{"compound": "Hf4Co2Al5", "space_group": "P2/m", "method": "r²SCAN", "Hf 5d partial density of states at the Fermi level per eV per Hf atom": 0.48, "Co 3d partial density of states at the Fermi level per eV per Co atom": 0.33, "Al 3p partial density of states at the Fermi level per eV per Al atom": 0.22}
{"compound": "Rh2Se3", "space_group": "P-31c", "method": "r²SCAN", "Rh 4d partial density of states at the Fermi level per eV per Rh atom": 0.32, "Se 4p partial density of states at the Fermi level per eV per Se atom": 0.22}
{"compound": "Zr2As2TeS", "space_group": "Imm2", "method": "r²SCAN", "Zr 4d partial density of states at the Fermi level per eV per Zr atom": 0.11, "As 4s partial density of states at the Fermi level per eV per As atom": 0.001, "As 4p partial density of states at the Fermi level per eV per As atom": 0.063, "Te 5s partial density of states at the Fermi level per eV per Te atom": 0.001, "Te 5p partial density of states at the Fermi level per eV per Te atom": 0.058, "S 3p partial density of states at the Fermi level per eV per S atom": 0.037}
{"compound": "GaPtNi2", "space_group": "P4/mmm", "method": "r²SCAN", "Ni 3d partial density of states at the Fermi level per eV per Ni atom": 0.56, "Pt 5d partial density of states at the Fermi level per eV per Pt atom": 0.24, "Ga 4s partial density of states at the Fermi level per eV per Ga atom": 0.14, "Ga 4p partial density of states at the Fermi level per eV per Ga atom": 0.16}
{"compound": "La2Zn3Ge", "space_group": "Fmmm", "method": "r²SCAN", "La 5d partial density of states at the Fermi level per eV per La atom": 1.08, "La 4f partial density of states at the Fermi level per eV per La atom": 0.088, "Zn 3d partial density of states at the Fermi level per eV per Zn atom": 0.010, "Ge 4s partial density of states at the Fermi level per eV per Ge atom": 0.010, "Ge 4p partial density of states at the Fermi level per eV per Ge atom": 0.13}
{"compound": "Co2ZnGa", "space_group": "P4/mmm", "method": "r²SCAN", "Co 3d partial density of states at the Fermi level per eV per Co atom": 0.86, "Zn 3d partial density of states at the Fermi level per eV per Zn atom": 0.028, "Ga 4s partial density of states at the Fermi level per eV per Ga atom": 0.009, "Ga 4p partial density of states at the Fermi level per eV per Ga atom": 0.11}
{"compound": "Zn3Ni2Sc2", "space_group": "C2/m", "method": "r²SCAN", "Sc 3d partial density of states at the Fermi level per eV per Sc atom": 0.77, "Ni 3d partial density of states at the Fermi level per eV per Ni atom": 0.32, "Zn 3d partial density of states at the Fermi level per eV per Zn atom": 0.013}
{"compound": "ZnCu2Zr3", "space_group": "P4/mmm", "method": "r²SCAN", "Zr 4d partial density of states at the Fermi level per eV per Zr atom": 1.02, "Cu 3d partial density of states at the Fermi level per eV per Cu atom": 0.15, "Zn 3d partial density of states at the Fermi level per eV per Zn atom": 0.010}
{"compound": "Rh6Ti3Zr", "space_group": "P2_1/m", "method": "r²SCAN", "Zr 4d partial density of states at the Fermi level per eV per Zr atom": 0.37, "Ti 3d partial density of states at the Fermi level per eV per Ti atom": 0.53, "Rh 4d partial density of states at the Fermi level per eV per Rh atom": 0.44}
{"compound": "IrCuSrO5", "space_group": "C2/c", "method": "r2SCAN+U", "Sr 4d partial density of states at the Fermi level per eV per Sr atom": 0.007, "Cu 3d partial density of states at the Fermi level per eV per Cu atom": 0.012, "Ir 5d partial density of states at the Fermi level per eV per Ir atom": 0.13, "O 2p partial density of states at the Fermi level per eV per O atom": 0.036}
{"compound": "Al5Ti3", "space_group": "I4/mmm", "method": "r²SCAN", "Ti 3d partial density of states at the Fermi level per eV per Ti atom": 1.06, "Al 3p partial density of states at the Fermi level per eV per Al atom": 0.15}
{"compound": "Zn5Pd2Sr", "space_group": "Immm", "method": "r²SCAN", "Sr 4d partial density of states at the Fermi level per eV per Sr atom": 0.79, "Pd 4d partial density of states at the Fermi level per eV per Pd atom": 0.15, "Zn 3d partial density of states at the Fermi level per eV per Zn atom": 0.007}